orthorhombic Cr1 Li1 Ni2 O4 (No. 69)
functional: harmonic phonons (r²SCAN+U, with PBEsol+U's Born charges)
average vibrational frequency from r2SCAN with a Hubbard U correction: 364 cm-1
maximum phonon frequency (r2SCAN+U): 655 cm-1
zero-point vibrational energy (ZPVE) calculated with r2SCAN+U: 67.6 meV/atom
phonon heat capacity at 298 K in the harmonic approximation (r2SCAN+U): 152.8 J/(mol K)

orthorhombic Li1 Ni2 O4 (No. 74)
functional: harmonic phonons (r²SCAN+U, with PBEsol+U's Born charges)
average vibrational frequency from r2SCAN with a Hubbard U correction: 444 cm-1
maximum phonon frequency (r2SCAN+U): 700 cm-1
zero-point vibrational energy (ZPVE) calculated with r2SCAN+U: 82.6 meV/atom
phonon heat capacity at 298 K in the harmonic approximation (r2SCAN+U): 119.0 J/(mol K)

Zn2Fe(PO4)2 (P-3)
functional: harmonic phonons (r²SCAN+U, with PBEsol+U's Born charges)
average vibrational frequency from r2SCAN with a Hubbard U correction: 457 cm-1
maximum phonon frequency (r2SCAN+U): 1291 cm-1
zero-point vibrational energy (ZPVE) calculated with r2SCAN+U: 85.1 meV/atom
phonon heat capacity at 298 K in the harmonic approximation (r2SCAN+U): 221 J/(mol K)